Q: What does r²SCAN give for amorphous Si55B23Al22 oxide (remark: a learned potential made the glass)?
A: The static dielectric constant is 4.254.

Q: What does r2SCAN+U+rVV10 give for MoKCl6 (space group Cm, no. 8)?
A: The Weiss constant θ is -3.9 K.

Task: estimate the r²SCAN result for CaSr2 (space group I4/mmm, no. 139).
Answer: mean Bader charge on strontium atoms 0.49 e and mean Bader charge on calcium atoms -0.97 e

Q: What does PET-OMat-S (machine-learned potential) give for NiSn2 (space group Fm-3m)?
A: The softest optical mode frequency at q = 0 (negative if unstable) is 130.1 1/cm.

Q: What does r2SCANh give for In5PAs4 (space group I-4m2)?
A: The calculated bandgap energy is 0.63 eV.

Task: estimate the B3PW91 result for Os3RuTe4Se4 (space group C2/m, no. 12).
Answer: calculated bandgap energy 0.84 eV

Q: What does HISS+SOC give for Hf4AlSiC2 (space group P-6m2)?
A: The average DOS within approximately ±0.2 eV of the Fermi level is 0.304 states/eV per atom.

Task: estimate the r²SCAN result for UK2B2O7 (space group C2/c, no. 15).
Answer: volume 14.8 Å³ per atom